DFT results

| Crystal | Space group | Method | Result |
|---|---|---|---|
| Sn<sub>2</sub>Pb<sub>3</sub>Se<sub>2</sub>Te<sub>3</sub> | R-3m, no. 166 | PET-OMat-S (machine-learned potential) | unit cell volume (hexagonal axes, Z = 3) 966.6 Å³ |
| Sr<sub>2</sub>CoRhIn<sub>4</sub> | Amm2, no. 38 | r²SCAN | volume of the conventional unit cell (16 atoms) 389.9 Å³; volume per atom 24.37 Å³ |
| Ta4TiN5 | P-6m2 | PET-OMat-S (machine-learned potential) | volume of the unit cell 107.4 Å³; number of formula units Z 1 |
| VCoSi | Pnma | PET-OMAD-S (machine-learned potential) | cell volume V 139.9 Å³; number of atoms in the cell 12 |
| ScCoC<sub>2</sub> | Amm2, no. 38 | r2SCAN+rVV10 | unit cell volume 82.70 Å³; number of atoms in the cell 8 |
| In<sub>2</sub>TeSe | R3m, no. 160 | r2SCAN+D3(BJ) | unit cell volume (hexagonal axes, 12 atoms) 392.4 Å³ |
| AgGaSSe | R3m | r2SCAN+D4 | cell volume V (hexagonal axes, 24 atoms) 569.1 Å³ |
| FeNi<sub>3</sub>Al<sub>2</sub> | P-3m1, no. 164 | r²SCAN | conventional cell volume (Z = 1) 69.84 Å³; volume per atom 11.64 Å³ |